With AM05, we obtain for CaHOAt in No. 12 a cell volume of 355.5 Å³ and a number of formula units Z of 4.
Calculations on ZrMo2O8 in C2/m with vdW-DF-cx yield a cell volume (Z = 2) of 327.6 Å³ and a volume per atom of 14.89 Å³.
With HISS, we obtain for RuMgO4F in No. 12 a cell volume of 429.8 Å³ and a number of formula units Z of 4.
Calculations on NbTa3 in No. 225 with DFT-PBE yield a cell volume of 291.8 Å³, a number of formula units Z of 4 and a volume per atom of 18.24 Å³.
With hybrid DFT (HSE06), we obtain for cubic antiperovskite SnBa3O a cell volume of 163.1 Å³ and a number of formula units Z of 1.
With DFT (r2SCAN), we obtain for Fe2P2O7 (ferrous pyrophosphate) in No. 14 a cell volume of 242.8 Å³ and a number of atoms in the cell of 22.
With MACE-MPA-0 (machine-learned potential), we obtain for NbHf2N3 in No. 71 a cell volume of 137.9 Å³ and a number of formula units Z of 2.
Calculations on Ag5Au in No. 123 with DFT (r2SCAN) yield a cell volume (Z = 1) of 103.8 Å³.
Calculations on YCrO3 in Pm-3m with DFT-PBEsol (remark: not the ground state) yield a cell volume of 53.73 Å³ and a number of formula units Z of 1.
Calculations on NbP (niobium phosphide) in No. 187 with PET-MAD-S 1.6 (machine-learned potential) yield a cell volume (2 atoms) of 31.94 Å³.
Calculations on ordered MoAs0.5P0.5 in No. 31 with AM05 yield a cell volume of 119.1 Å³ and a number of atoms in the cell of 8.
Calculations on ZnIrZr in No. 63 with DFT (LDA) yield a cell volume (Z = 4) of 192.5 Å³ and a volume per atom of 16.04 Å³.
Calculations on Ir2MgB2 in No. 70 with DFT (r2SCAN) yield a cell volume (Z = 8) of 547.6 Å³.
Calculations on H2SeO4 in No. 19 with rev-vdW-DF2 yield a cell volume of 316.0 Å³ and a number of atoms in the cell of 28.
Calculations on ZnPt3La2Sb4 in No. 115 with SOGGA yield a cell volume of 223.2 Å³ and a number of formula units Z of 1.
With DFT (r2SCAN), we obtain for Ca2KAtO6 in No. 146 a cell volume (hexagonal axes, 30 atoms) of 473.1 Å³.
Calculations on HfSi2O6 in No. 5 with DFT-PBE yield a cell volume (18 atoms) of 291.8 Å³ and a volume per atom of 16.21 Å³.
With DFT-PBEsol, we obtain for NbNaS3 in No. 161 a cell volume (hexagonal axes, 30 atoms) of 628.9 Å³.
With DFT (r2SCAN), we obtain for ZnCsCl3 in No. 221 a cell volume of 125.8 Å³ and a number of formula units Z of 1.
With DFT-PBEsol, we obtain for La4SeO3 in No. 221 a cell volume (Z = 1) of 158.6 Å³ and a volume per atom of 19.82 Å³.
Calculations on NaNb3O8 in P21/c with hybrid DFT (HSE06) yield a cell volume (48 atoms) of 586.1 Å³.
With DFT (r2SCAN), we obtain for Mn2Pd9Sb in P4/mmm a cell volume (Z = 1) of 183.6 Å³.
With DFT (r2SCAN), we obtain for Hf4CN in Imma a cell volume (24 atoms) of 380.6 Å³.
With DFT (r2SCAN), we obtain for CdB2SiO6 in No. 148 a cell volume (hexagonal axes) of 273.9 Å³, a number of formula units Z of 3 and a volume per atom of 9.132 Å³.
With DFT (LDA), we obtain for TiMo2Si2C5 in P3m1 a cell volume of 114.3 Å³, a number of formula units Z of 1 and a volume per atom of 11.43 Å³.
Calculations on InCuSr2O3Se in No. 129 with DFT (r2SCAN) yield a cell volume (16 atoms) of 269.5 Å³.
Calculations on Na6Mg2(CO3)4(SO4) in Fd-3 with DFT (r2SCAN) yield a cell volume of 2654 Å³, a number of atoms in the cell of 232 and a volume per atom of 11.44 Å³.
Calculations on NiPdGe2 in No. 31 with DFT (LDA) yield a cell volume of 113.2 Å³ and a number of formula units Z of 2.
Calculations on Rb2Y2PaSe6 in C2/m with r2SCAN+rVV10 yield a cell volume (Z = 2) of 726.0 Å³.
With r2SCAN+rVV10+SOC, we obtain for Sn2P2Te5 in No. 164 a cell volume (Z = 1) of 255.0 Å³ and a volume per atom of 28.33 Å³.
Calculations on Al2GaNa3F12 in No. 5 with DFT (r2SCAN) yield a cell volume (Z = 2) of 484.9 Å³.
Calculations on ordered In0.2Al0.8P in No. 160 with DFT (r2SCAN) yield a cell volume (hexagonal axes, 30 atoms) of 645.7 Å³ and a volume per atom of 21.52 Å³.